Computed values

Calculations on tetragonal Cu3 Zr4 [I4/mmm] with r2SCAN yield an ε″ (interband, 0.5 eV) of 54, an ε″ (interband, 0.75 eV) of 43, an ε″ (interband, 1 eV) of 39, an ε″ (interband, 1.25 eV) of 30, an ε″ (interband, 1.5 eV) of 24 and an ε″ (interband, 2 eV) of 26. Calculations on rhombohedral Ag4 Al2 Zn1 [R-3m] with r2SCAN yield an ε″ (interband, 0.5 eV) of 85, an ε″ (interband, 0.75 eV) of 30, an ε″ (interband, 1 eV) of 19, an ε″ (interband, 1.25 eV) of 17, an ε″ (interband, 1.5 eV) of 8.3 and an ε″ (interband, 2 eV) of 6.5. Calculations on tetragonal Ag1 Pd2 Ta1 [P4/mmm] with r2SCAN yield an ε″ (interband, 3 eV) of 14 and an ε″ (interband, 5 eV) of 7.6. Calculations on Y3AuAl3Sn2 [P-62m] with r2SCAN yield an ε″ (interband, 3 eV) of 17 and an ε″ (interband, 5 eV) of 6.4. With r2SCAN, we obtain for Ta5GaAlSn [Fmmm] an ε″ (interband, 0.5 eV) of 68, an ε″ (interband, 0.75 eV) of 35, an ε″ (interband, 1 eV) of 28, an ε″ (interband, 1.25 eV) of 28, an ε″ (interband, 1.5 eV) of 25 and an ε″ (interband, 2 eV) of 22. Calculations on tetragonal Au2 Sr1 Zn2 [I4/mmm] with r2SCAN yield an ε″ (interband, 3 eV) of 4.3 and an ε″ (interband, 5 eV) of 4.3. With r2SCAN, we obtain for hexagonal Al1 La1 Mn1 Ni3 [P-6m2] an ε″ (interband, 0.5 eV) of 81, an ε″ (interband, 0.75 eV) of 48, an ε″ (interband, 1 eV) of 35, an ε″ (interband, 1.25 eV) of 24, an ε″ (interband, 1.5 eV) of 23 and an ε″ (interband, 2 eV) of 18. Calculations on tetragonal Au1 Cu3 Ga4 Sr2 [P-4m2] with r2SCAN yield an ε″ (interband, 3 eV) of 4.8 and an ε″ (interband, 5 eV) of 6.1. With r2SCAN, we obtain for tetragonal Al4 Au2 La1 Si1 [P4/nmm] an ε″ (interband, 3 eV) of 20 and an ε″ (interband, 5 eV) of 7.5. Calculations on rhombohedral Bi2 Sb6 Sn3 [R-3m] with r²SCAN+rVV10 yield an ε″ (interband, 3 eV) of 6.6 and an ε″ (interband, 5 eV) of 3.5. Calculations on hexagonal In1 La1 Pd2 [P63/mmc] with r2SCAN yield an ε″ (interband, 3 eV) of 9.7 and an ε″ (interband, 5 eV) of 7.5. Calculations on LaRhSe [P3m1] with r2SCAN yield an ε″ (interband, 3 eV) of 11 and an ε″ (interband, 5 eV) of 7.8.